r²SCAN predicts that YMg2Ir (Cmcm) has a partial DOS of Y 4d states at EF per eV and Y atom of 0.85 and a partial DOS of Ir 5d states at EF per eV and Ir atom of 0.45.